Computed values

Ni4In3Ga2 (space group C2/m, no. 12)
functional: DFT (r2SCAN)
energy above hull: 107 meV/atom
cohesive energy: 3.69 eV/atom
states at Fermi level: 0.39 per eV per atom
unenhanced Sommerfeld coefficient: 8.19 mJ/(mol K²)
density: 8.43 g/cm³

MnIr2Al3 (space group P4/mmm, no. 123), biaxial ε_∥ = -1.2%, (110) plane
functional: PBEsol+DMFT
electronic heat capacity coefficient γ: 36.588 mJ/(mol K²)

PaHI2 (space group P63/mmc)
functional: r2SCAN+rVV10
energy above hull: 0.0 meV/atom
cohesive energy: 3.99 eV/atom
states at Fermi level: 0.06 per eV per atom
unenhanced Sommerfeld coefficient: 0.56 mJ/(mol K²)
density: 7.39 g/cm³
formation energy with spin-orbit coupling: -0.938 eV/atom

AgNi2Cu2 (space group Fmm2, no. 42)
functional: PBEsol+DMFT
electronic heat capacity coefficient γ: 24.835 mJ/(mol K²)

LuTlS2 (space group R-3m)
functional: PET-OMAD-S (machine-learned potential)
lowest optical phonon at the zone centre (negative if imaginary): 43.05 cm⁻¹
mean linear thermal expansion coefficient at 300 K: 7.821 10⁻⁶/K
thermal expansion coefficient across the c axis at 300 K: 6.361 10⁻⁶/K
thermal expansion coefficient along the c axis at 300 K: 10.74 10⁻⁶/K
mean Grüneisen parameter at 300 K: 0.666
heat capacity at constant pressure at 300 K: 96.56 J/(mol K)

VO2 (vanadium dioxide) (space group C2/m, no. 12)
functional: r2SCAN+U
isochoric heat capacity (50 K): 3.9 J/(mol K)
isochoric heat capacity (100 K): 16.8 J/(mol K)
isochoric heat capacity (200 K): 40.2 J/(mol K)
isochoric heat capacity (298 K): 53.7 J/(mol K)
isochoric heat capacity (600 K): 68.1 J/(mol K)
isochoric heat capacity (1000 K): 72.3 J/(mol K)
observed: V2O4 (P21/c): heat capacity 28.3 cal/(mol K) (298 K)

AgHg2InSe4 (space group I-42m, no. 121)
functional: r2SCAN+rVV10
energy above hull: 13 meV/atom
cohesive energy: 2.63 eV/atom
states at Fermi level: 0.003 per eV per atom
unenhanced Sommerfeld coefficient: 0.056 mJ/(mol K²)
density: 6.89 g/cm³
formation energy with spin-orbit coupling: -0.368 eV/atom

Nb2Ni2Rh (space group P4/mbm)
functional: DFT (r2SCAN)
energy above hull: 27 meV/atom
cohesive energy: 5.84 eV/atom
states at Fermi level: 0.41 per eV per atom
unenhanced Sommerfeld coefficient: 4.80 mJ/(mol K²)
density: 9.56 g/cm³

amorphous Ni36Ir28Al20P16
functional: DFT (r2SCAN)
remark: a learned potential made the glass
states at Fermi level: 0.52 per eV per atom
bare Sommerfeld coefficient: 1.4 ×10⁻⁴ k_B/K per atom

Ti4SnTe8 (space group R-3m)
functional: r2SCAN+rVV10
energy above hull: 64 meV/atom
cohesive energy: 4.02 eV/atom
states at Fermi level: 0.56 per eV per atom
unenhanced Sommerfeld coefficient: 17.2 mJ/(mol K²)
density: 5.78 g/cm³
formation energy with spin-orbit coupling: -0.695 eV/atom

PaNi2H6 (space group P6/mmm, no. 191)
functional: DFT (r2SCAN)
energy above hull: 0.0 meV/atom
cohesive energy: 3.60 eV/atom
states at Fermi level: 0.22 per eV per atom
unenhanced Sommerfeld coefficient: 4.59 mJ/(mol K²)
density: 8.66 g/cm³
formation energy with spin-orbit coupling: -0.299 eV/atom

BaAg5Sn7 (space group Imm2, no. 44)
functional: DFT (r2SCAN)
energy above hull: 127 meV/atom
cohesive energy: 3.06 eV/atom
states at Fermi level: 0.34 per eV per atom
unenhanced Sommerfeld coefficient: 10.3 mJ/(mol K²)
density: 7.92 g/cm³
formation energy with spin-orbit coupling: -0.040 eV/atom

Sr3Rh7Cu2 (space group R-3m)
functional: DFT (r2SCAN)
energy above hull: 9 meV/atom
cohesive energy: 4.47 eV/atom
states at Fermi level: 0.75 per eV per atom
unenhanced Sommerfeld coefficient: 21.1 mJ/(mol K²)
density: 8.63 g/cm³

amorphous 42.9La2O3·57.1HfO2
functional: r2SCAN+rVV10
remark: a learned potential made the glass
vibrational entropy at 300 K: 2.92 k_B per atom
zero-point energy: 55.9 meV/atom

AgCrPuO6 (space group P-31c, no. 163)
functional: DFT (r2SCAN)
energy above hull: 180 meV/atom
cohesive energy: 4.82 eV/atom
states at Fermi level: 0.36 per eV per atom
unenhanced Sommerfeld coefficient: 7.65 mJ/(mol K²)
density: 7.38 g/cm³
formation energy with spin-orbit coupling: -1.928 eV/atom

PbZrO4 (space group I4_1md, no. 109)
functional: DFT (r2SCAN)
isochoric heat capacity (50 K): 21.6 J/(mol K)
isochoric heat capacity (100 K): 54.0 J/(mol K)
isochoric heat capacity (200 K): 97.8 J/(mol K)
isochoric heat capacity (298 K): 120.0 J/(mol K)
isochoric heat capacity (600 K): 140.4 J/(mol K)
isochoric heat capacity (1000 K): 146.4 J/(mol K)

CoNi4Be8 (space group C2/m, no. 12)
functional: r2SCAN, harmonic, at constant volume
harmonic heat capacity at 298 K by r2SCAN: 239 J/(mol K)

Na4SnS4 (sodium tetrathiostannate) (space group P-42_1c, no. 114)
functional: DFT (r2SCAN)
vibrational entropy (50 K): 31.5 J/(mol K)
vibrational entropy (100 K): 99.9 J/(mol K)
vibrational entropy (200 K): 216.0 J/(mol K)
vibrational entropy (298 K): 297.0 J/(mol K)
vibrational entropy (600 K): 447.3 J/(mol K)
vibrational entropy (1000 K): 560.7 J/(mol K)

WMo2S2Te4 (space group P3m1, no. 156), ε_[11-20] = +2%, uniaxial
functional: PBEsol+DMFT
electronic heat capacity coefficient γ: 1.710 mJ/(mol K²)

černýite (copper cadmium tin sulfide) (Cu2CdSnS4)
functional: DFT (r2SCAN)
volume at 300 K: 21.42 Å³/atom
density at 300 K: 4.71 g/cm³
static bulk modulus: 72 GPa
bulk modulus at 0 K: 70 GPa
bulk modulus at 300 K: 69 GPa
heat capacity at constant pressure at 300 K: 185.6 J/(mol K)
observed: density 4.75 g/cm³ (tetragonal, experimental)

KNa2 (space group P63/mmc)
functional: DFT (r2SCAN)
energy above hull: 0.0 meV/atom
cohesive energy: 1.00 eV/atom
states at Fermi level: 0.56 per eV per atom
unenhanced Sommerfeld coefficient: 3.96 mJ/(mol K²)
density: 0.95 g/cm³

NdPd2Ge2 (space group I4/mmm, no. 139)
functional: DFT (r2SCAN)
energy above hull: 0.0 meV/atom
states at Fermi level: 0.48 per eV per atom
unenhanced Sommerfeld coefficient: 5.60 mJ/(mol K²)
density: 8.84 g/cm³

SrFePdP (space group P4/nmm, no. 129)
functional: DFT (r2SCAN)
energy above hull: 187 meV/atom
cohesive energy: 4.14 eV/atom
states at Fermi level: 0.33 per eV per atom
unenhanced Sommerfeld coefficient: 3.16 mJ/(mol K²)
density: 5.91 g/cm³

Ca2MgPAs (space group Cmc2_1, no. 36)
functional: DFT (r2SCAN)
lowest optical phonon at the zone centre (negative if imaginary): 99.86 cm⁻¹
mean linear thermal expansion coefficient at 300 K: 12.36 10⁻⁶/K
mean Grüneisen parameter at 300 K: 1.197
heat capacity at constant pressure at 300 K: 116.60 J/(mol K)
entropy at 298.15 K: 149.15 J/(mol K)